Simulation summary

Compound & Space group & Method & Remark & E_AFM − E_FM (RPA) [meV per magnetic atom] \\
\hline
CaCuF₄ & I4/mcm, tetragonal & the RPA on the spins' coupling (on r2SCAN+U's orbitals) & too small to rank the orders & 1 \\